Simulation summary

DFT (r2SCAN) run on SrEuAmNbO6 [P-1] finished: cell volume V (20 atoms) = 290.2 Å³, volume per atom = 14.51 Å³
DFT (PBEsol) run on CsGdS2 [R-3m] finished: volume of the unit cell (hexagonal axes, 12 atoms) = 342.9 Å³
PET-OMAD-S (machine-learned potential) run on Cd6ZnSeTe6 [Cm] finished: volume of the unit cell = 906.8 Å³, number of atoms in the cell = 28
DFT (PBE) run on hexagonal cadmium sulphide finished: unit cell volume (Z = 2) = 104.2 Å³, volume per atom = 26.04 Å³
DFT (LDA) run on ZrRuCoSi2 [I-4m2, tetragonal] finished: unit cell volume (10 atoms) = 140.1 Å³
AM05 run on Mg3CdHg2S6 [C2/m] finished: volume of the unit cell (24 atoms) = 583.5 Å³, volume per atom = 24.31 Å³
DFT (r2SCAN) run on Ra4Al2O7 [P2_1/c, monoclinic] finished: volume of the unit cell (78 atoms) = 1428 Å³, volume per atom = 18.31 Å³
DFT (r2SCAN) run on Zr2PdGa [Amm2, orthorhombic] finished: unit-cell volume (8 atoms) = 152.9 Å³, volume per atom = 19.11 Å³
DFT (r2SCAN) run on Y2ZnS [Cmcm, orthorhombic] finished: unit cell volume = 357.8 Å³, number of formula units Z = 4, volume per atom = 22.36 Å³
DFT (r2SCAN) run on Nb2Mn3Si [P63/mmc] finished: unit-cell volume = 164.0 Å³, number of atoms in the cell = 12, volume per atom = 13.67 Å³
hybrid DFT (HSE06) run on CsRbHgTe [P4_222, tetragonal] finished: conventional cell volume (16 atoms) = 704.7 Å³, volume per atom = 44.04 Å³
DFT (PBEsol) run on Ta3PtSi4 [Pm, monoclinic] finished: unit cell volume = 120.6 Å³, number of atoms in the cell = 8, volume per atom = 15.07 Å³
MS-B86bl run on MgYAlGe2 [P3m1, trigonal] finished: unit cell volume = 109.9 Å³, number of atoms in the cell = 5
DFT (LDA) run on LiPbF3 [R3m, rhombohedral] finished: unit-cell volume (hexagonal axes, 15 atoms) = 171.6 Å³
DFT (r2SCAN) run on HfTi2NiSi4 [Pm] finished: cell volume (8 atoms) = 121.5 Å³
SevenNet-0 (machine-learned potential) run on InAl2BN4 [Cm, monoclinic] finished: conventional cell volume (16 atoms) = 169.8 Å³
rVV10 run on RhNi [R-3m, rhombohedral] finished: unit cell volume (hexagonal axes) = 78.41 Å³, number of atoms in the cell = 6, volume per atom = 13.07 Å³
DFT (PBE) run on WCoSi4 [P4/mmm, tetragonal] finished: unit cell volume = 85.35 Å³, number of formula units Z = 1
DFT (r2SCAN) run on Ba4Pb2Ga3Ta3O18 [Imm2, orthorhombic] finished: volume of the unit cell = 775.2 Å³, number of formula units Z = 2
DFT (PBEsol) run on Li8WSe3O16 [P2, monoclinic] finished: volume of the unit cell (Z = 1) = 280.9 Å³, volume per atom = 10.03 Å³
r²SCAN+rVV10 run on β-BiI [C2/m] finished: unit cell volume (16 atoms) = 651.0 Å³
DFT (LDA) run on Au3In5Sn3Sb [Amm2, orthorhombic] finished: unit cell volume = 600.9 Å³, number of formula units Z = 2, volume per atom = 25.04 Å³
MACE-MPA-0 (machine-learned potential) run on L12 CuNi3 finished: unit cell volume (4 atoms) = 44.75 Å³, volume per atom = 11.19 Å³
optB88-vdW run on Ca2SCl2 [P-3m1] finished: cell volume (Z = 1) = 127.1 Å³